| Compound | Space group | Method | Result |
|---|---|---|---|
| MoPt3 | P63/mmc | HSE06 | cell volume 120.4 Å³; number of atoms in the cell 8; volume per atom 15.04 Å³ |
| monoclinic NbSBr2 | C2 | HSE06+D3 | volume of the unit cell 431.2 Å³; number of formula units Z 4 |
| orthorhombic RbTh2Se6 | Immm | r2SCAN+rVV10 | unit cell volume (Z = 2) 529.4 Å³ |
| CaZnAsF | R-3m | r2SCAN+rVV10 | cell volume (hexagonal axes) 431.0 Å³; number of atoms in the cell 24 |
| orthorhombic strontium bismuth niobium oxide | - | AM05 | cell volume V 778.4 Å³; number of atoms in the cell 56 |
| CrPt4 | I4/m | PET-OMat-S (machine-learned potential) | unit cell volume (Z = 2) 150.5 Å³; volume per atom 15.05 Å³ |
| monoclinic Pb2Nb2O7 | C2/m | r2SCAN | conventional cell volume (22 atoms) 399.7 Å³ |
| BaHgSi | P63/mmc | MACE-MPA-0 (machine-learned potential) | unit cell volume 179.1 Å³; number of atoms in the cell 6 |
| monoclinic Nb2As4O15 | P2_1 | r2SCAN | volume of the unit cell 648.9 Å³; number of formula units Z 2; volume per atom 15.45 Å³ |
| Fe2CoNi | P4/mmm | PBE | conventional cell volume (4 atoms) 45.99 Å³; volume per atom 11.50 Å³ |
| NiAs-type manganese monoarsenide | - | r2SCAN | volume of the unit cell (Z = 2) 69.56 Å³; volume per atom 17.39 Å³ |
| SnCl4 | P2/c | r2SCAN+D3(BJ) | volume of the conventional unit cell 265.7 Å³; number of formula units Z 2; volume per atom 26.57 Å³ |
| tetragonal Sc3ZrSn2 | P-4m2 | r2SCAN | unit cell volume (Z = 1) 142.4 Å³ |
| Si4C3Ge | P-4m2 | PBE+D3(BJ) | unit cell volume 97.88 Å³; number of formula units Z 1 |
| CSi7 | P3m1 | PBEsol | cell volume 139.4 Å³; number of atoms in the cell 8; volume per atom 17.43 Å³ |
| monoclinic CsCO2N5 | C2/c | r2SCAN | conventional cell volume 1133 Å³; number of atoms in the cell 72 |
| Zr2Al | I4/mcm | TM | unit cell volume 248.7 Å³; number of formula units Z 4; volume per atom 20.72 Å³ |
| tetragonal Pd2AgAl | P4/mmm | LAK | cell volume (Z = 1) 64.77 Å³ |
| orthorhombic ordered CuBr0.5I0.5 | Pmc2_1 | PBE | conventional cell volume (8 atoms) 208.7 Å³ |
| tetragonal Mn2CoGeC | P4/mmm | r2SCAN | cell volume V (5 atoms) 60.25 Å³ |
| Co3Pd3Sn2 | R3m | LDA | cell volume (hexagonal axes) 335.9 Å³; number of atoms in the cell 24 |
| tetragonal Y2ScAlO6 | P4/mmm | PBE | conventional cell volume (10 atoms) 115.0 Å³ |
| hexagonal Ni4SnSi | P-6m2 | SevenNet-l3i5 (machine-learned potential) | volume of the unit cell 74.21 Å³; number of formula units Z 1; volume per atom 12.37 Å³ |
| RbCrVCl6 | P312 | r2SCAN | cell volume (9 atoms) 252.7 Å³ |